compound  space group  system  method  remark  result
BaPt2P3  P2_1/c, #14  Si substitutional on P, site 4e at 0.28 0.62 0.58  r²SCAN with HSE06 band edges  further charges may be stable  transition level above valence band (+1/-1) 0.28 eV; transition level below conduction band (+1/-1) 0.19 eV
Ca9Pd  P6_3/mcm, #193  -  r2SCAN  -  shear modulus 9 GPa; Young's modulus 23 GPa